Simulation summary

B3 BeSe was studied in HSE06+D3, where its calculated band gap equals 3.4 eV. Measurements on it find a band gap of 4.0 eV. Within r²SCAN+rVV10, Si–B–O–N glass (25.8 at.% Si, 15.2 at.% B, 28.3 at.% O and 30.7 at.% N) (remark: a learned potential made the glass) is found to have a harmonic heat capacity (100 K) of 0.211 J/(g K), a harmonic heat capacity (150 K) of 0.366 J/(g K), a harmonic heat capacity (200 K) of 0.510 J/(g K), a harmonic heat capacity (250 K) of 0.637 J/(g K), a harmonic heat capacity (300 K) of 0.748 J/(g K) and a harmonic heat capacity (400 K) of 0.921 J/(g K).